Computed values

Task: estimate the PBEsol result for hexagonal La5Ge3 (P63/mcm).
Answer: unit cell volume 465.6 Å³ and number of atoms in the cell 16

Task: estimate the LAK result for zincblende AlP.
Answer: unit cell volume 166.1 Å³, number of formula units Z 4 and volume per atom 20.77 Å³

Task: estimate the r2SCAN result for monoclinic Li6LaAs3 (P2/c).
Answer: unit cell volume (Z = 4) 724.8 Å³ and volume per atom 18.12 Å³

Q: What does r2SCAN give for trigonal PdRhTe2 (P-3m1)?
A: The unit cell volume is 83.84 Å³, the number of atoms in the cell is 4 and the volume per atom is 20.96 Å³.

Task: estimate the r2SCAN result for monoclinic La2Bi9SnO2Se7 (Cm).
Answer: unit cell volume 1261 Å³ and number of atoms in the cell 42

Q: What does PBEsol give for Ti4GeB4N (R-3m)?
A: The unit cell volume (hexagonal axes) is 604.2 Å³ and the number of atoms in the cell is 60.

Q: What does r2SCAN+rVV10 give for Ag2ZnTiS4 (I-4)?
A: The unit cell volume is 343.7 Å³ and the number of atoms in the cell is 16.

Q: What does HSE06 give for orthorhombic NaMg2Br5 (Cmcm)?
A: The unit cell volume is 960.6 Å³ and the number of formula units Z is 4.

Q: What does HSE12s give for Cd3BiClI2 (Pm)?
A: The unit cell volume is 284.8 Å³, the number of atoms in the cell is 7 and the volume per atom is 40.68 Å³.

Task: estimate the PET-OMat-S (machine-learned potential) result for Cr3P (I-42m).
Answer: unit cell volume (32 atoms) 366.5 Å³

Q: What does r2SCAN give for IrAl4Ge (I41/amd)?
A: The unit cell volume is 423.4 Å³ and the number of atoms in the cell is 24.

Task: estimate the vdW-DF3-opt1 result for TaW3Mo2 (P4/mmm).
Answer: unit cell volume (6 atoms) 95.63 Å³ and volume per atom 15.94 Å³

Task: estimate the PET-MAD-S 1.6 (machine-learned potential) result for Ca2Br7Cl (P1).
Answer: unit cell volume 310.3 Å³, number of atoms in the cell 10 and volume per atom 31.03 Å³

Task: estimate the r2SCAN result for monoclinic Be3HCO3(OH) (Pm).
Answer: unit cell volume (Z = 2) 153.0 Å³

Task: estimate the r2SCAN result for rhombohedral Y6NbSe12 (R-3).
Answer: unit cell volume (hexagonal axes) 1528 Å³, number of formula units Z 3 and volume per atom 26.80 Å³

Q: What does r2SCAN+U give for rhombohedral Nb3V2O6 (R3)?
A: The unit cell volume (hexagonal axes) is 774.8 Å³, the number of formula units Z is 6 and the volume per atom is 11.74 Å³.

Q: What does PET-OMat-S (machine-learned potential) give for ZrC (P63mc)?
A: The unit cell volume is 123.1 Å³ and the number of atoms in the cell is 8.

Q: What does r2SCAN give for monoclinic Y2CoTi2N5 (C2/m)?
A: The unit cell volume (20 atoms) is 272.0 Å³.

Task: estimate the r2SCAN+U result for triclinic Co4F15 (P1).
Answer: unit cell volume 273.4 Å³, number of atoms in the cell 19 and volume per atom 14.39 Å³

Task: estimate the HSE06 result for Cu2Al2S3Te (C2).
Answer: unit cell volume 330.4 Å³, number of formula units Z 2 and volume per atom 20.65 Å³

Q: What does PET-OMAD-S (machine-learned potential) give for trigonal Ba2SrS3 (P-3m1)?
A: The unit cell volume (6 atoms) is 180.5 Å³.

Q: What does MACE-MPA-0 (machine-learned potential) give for cubic GaSb?
A: The unit cell volume (Z = 4) is 238.7 Å³.

Task: estimate the Stillinger-Weber (force field) result for monoclinic Cd3Hg2S2Te3 (Cm).
Answer: unit cell volume 600.1 Å³ and number of formula units Z 2

Q: What does PBEsol give for tetragonal CaMg3Rh4N4 (I4/mmm)?
A: The unit cell volume (Z = 2) is 313.0 Å³.

Task: estimate the r2SCAN+D4 result for triclinic (As4S5)(As4S4Cl2) (P1).
Answer: unit cell volume (Z = 1) 543.0 Å³

Q: What does r2SCAN give for Ni14GeSb (P4/mmm)?
A: The unit cell volume (16 atoms) is 179.5 Å³.

Q: What does B3LYP give for M'-YTaO4 (P2/c)?
A: The unit cell volume is 152.4 Å³ and the number of atoms in the cell is 12.

Task: estimate the PBEsol result for monoclinic Bi2Ge2S7 (C2/m).
Answer: unit cell volume 563.5 Å³ and number of formula units Z 2

Task: estimate the r2SCAN result for Ga2Al3P2Sb3 (R3m).
Answer: unit cell volume (hexagonal axes) 763.6 Å³ and number of formula units Z 3

Task: estimate the PET-OMat-S (machine-learned potential) result for tetragonal Sr2Ni3P4 (P-4m2).
Answer: unit cell volume (Z = 1) 151.2 Å³ and volume per atom 16.80 Å³

Q: What does PBEsol give for L12 Ag3Au?
A: The unit cell volume is 67.13 Å³ and the number of atoms in the cell is 4.

Task: estimate the PET-OMat-S (machine-learned potential) result for tetragonal KNaZnTe2 (I-4m2).
Answer: unit cell volume 325.7 Å³, number of atoms in the cell 10 and volume per atom 32.57 Å³